| Crystal | Symmetry | Method | Result |
|---|---|---|---|
| Cd₄S₃SeTe₂Zn₂ | Cm, no. 8 | PBEsol | volume of the conventional unit cell 633.1 Å³; number of atoms in the cell 24 |
| Ag₂Cd₂I₁₂Mg₃ | P2/m, no. 10 | HSE06 | volume of the conventional unit cell 728.3 Å³; number of atoms in the cell 19 |
| TlTiOF3 | Pmm2 | r2SCAN | volume of the conventional unit cell 95.16 Å³; number of atoms in the cell 6 |
| PbSiSnSr₂ | Pm, no. 6 | BEEF-vdW | volume of the conventional unit cell (Z = 1) 162.1 Å³ |
| Bi₂IrZr₆ | P6̄2m, no. 189 | PBEsol | volume of the conventional unit cell (9 atoms) 197.8 Å³; volume per atom 21.98 Å³ |
| Hg3ZnTe4 | I-42m | r2SCAN+D3(BJ)+SOC | volume of the conventional unit cell 523.4 Å³; number of atoms in the cell 16 |
| Au₅Ni | P4/mmm, no. 123 | HSE06 | volume of the conventional unit cell (6 atoms) 98.04 Å³ |
| inverse spinel Fe₂NiO₄ | Imma, no. 74 | BEEF-vdW | volume of the conventional unit cell 296.8 Å³; number of formula units Z 4; volume per atom 10.60 Å³ |